[r2SCAN meta-GGA] Mg3Rh3Sn (R-3m): reflectivity (450 nm) = 57 %, reflectivity (550 nm) = 63 %, reflectivity (633 nm) = 59 %, reflectivity (650 nm) = 58 %
[r2SCAN+rVV10] Nd5Sb3 (P63/mcm): reflectivity (450 nm) = 39 %, reflectivity (550 nm) = 36 %, reflectivity (633 nm) = 40 %, reflectivity (650 nm) = 40 %